formula & space group & method & result \\
\hline
orthorhombic Ag₂La₃Rh₂Si₄ & Immm & r2SCAN & occupation n_5d per La atom 2.2; centroid of the occupied La 5d PDOS (EF = 0) -2.41 eV; occupation n_4f per La atom 0.2; centroid of the occupied La 4f PDOS (EF = 0) -2.01 eV; occupation n_4d per Rh atom 8.3; centroid of the occupied Rh 4d PDOS (EF = 0) -3.30 eV \\
cubic Cs₂F₆LuTl & Fm3̄m & r2SCAN & occupation n_5p per Cs atom 5.9; centroid of the occupied Cs 5p PDOS (E_VBM = 0) -6.89 eV; occupation n_6s per Tl atom 1.8; centroid of the occupied Tl 6s PDOS (E_VBM = 0) -2.10 eV; occupation n_6p per Tl atom 0.5; centroid of the occupied Tl 6p PDOS (E_VBM = 0) -3.97 eV \\
triclinic C₁₂H₈Cl₅NO & P1̄ & r2SCAN+rVV10 & occupation n_2p per N atom 3.6; centroid of the occupied N 2p PDOS (E_VBM = 0) -4.53 eV; occupation n_3p per Cl atom 5.0; centroid of the occupied Cl 3p PDOS (E_VBM = 0) -3.62 eV \\
monoclinic CeNa₂Se₄Sn & P2/m & r2SCAN+rVV10 & occupation n_5d per Ce atom 1.9; occupation n_4f per Ce atom 1.1; centroid of the occupied Ce 4f PDOS (EF = 0) -0.51 eV; occupation n_5s per Sn atom 1.7; centroid of the occupied Sn 5s PDOS (EF = 0) -5.98 eV; occupation n_5p per Sn atom 1.8 \\
rhombohedral CuNi₂RhSc₄ & R3̄m & r2SCAN & occupation n_3d per Cu atom 9.7; centroid of the occupied Cu 3d PDOS (EF = 0) -3.45 eV \\
orthorhombic GeF₂ (germanium difluoride) & P2₁2₁2₁ & r2SCAN+rVV10 & occupation n_4s per Ge atom 1.7; centroid of the occupied Ge 4s PDOS (E_VBM = 0) -3.82 eV; occupation n_4p per Ge atom 1.0; centroid of the occupied Ge 4p PDOS (E_VBM = 0) -3.48 eV; occupation n_2p per F atom 5.6; centroid of the occupied F 2p PDOS (E_VBM = 0) -4.19 eV \\
monoclinic Au₂Pd₆Pt & C2/m & r2SCAN & occupation n_4d per Pd atom 9.3; centroid of the occupied Pd 4d PDOS (EF = 0) -2.41 eV; occupation n_5d per Pt atom 8.9; centroid of the occupied Pt 5d PDOS (EF = 0) -2.89 eV; occupation n_5d per Au atom 9.7; centroid of the occupied Au 5d PDOS (EF = 0) -4.01 eV \\
Ca2Au15Bi2 & R-3m & r2SCAN & occupation n_5d per Au atom 9.8; centroid of the occupied Au 5d PDOS (EF = 0) -4.43 eV; occupation n_6s per Bi atom 1.9; centroid of the occupied Bi 6s PDOS (EF = 0) -11.18 eV; occupation n_6p per Bi atom 3.4; centroid of the occupied Bi 6p PDOS (EF = 0) -3.37 eV \\